Crystal & Symmetry & Functional & Remark & Result \\
\hline
Cd3BeS3Se & P4/mmm & PET-MAD-S 1.6 (machine-learned potential) & without LO-TO splitting & maximum zone-center phonon frequency (no LO-TO splitting) 304 1/cm \\
La-Mg-Ni compound La4MgNi & F-43m & r2SCAN & - & absorptive part of the interband relative permittivity at 3 eV 11; absorptive part of the interband relative permittivity at 5 eV 3.6 \\
silver cadmium gallium fluoride Ag2CdGaF8 & P2/m & r2SCAN & - & paramagnetic Curie–Weiss temperature 311 K \\
Fe3Pt & Pmmm & r2SCAN & - & density of states at the Fermi energy including spin-orbit interaction 0.56 per eV per atom; E_coh (SOC) 4.91 eV/atom \\
scandium nickel silicide ScNi2Si & P6_3/mmc & r²SCAN-L & - & E_f -0.70 eV/atom \\
KEuPO4 & Pnma & r2SCAN & - & convex hull distance ΔE_hull 0.0 meV/atom; energy of cohesion 5.40 eV/atom; mass per unit volume 4.85 g cm⁻³ \\
calcium scandium fluoride Ca2ScF7 & P2_1/c & r2SCAN & - & convex hull distance ΔE_hull 7 meV/atom; energy of cohesion 5.68 eV/atom; mass per unit volume 3.56 g cm⁻³ \\
strontium yttrium scandium oxide Sr2Y3ScO8 & Pmn2_1 & r2SCAN & - & relative permittivity εr (electronic contribution, averaged over directions) 3.949; n∞ (orientational average) 1.987 \\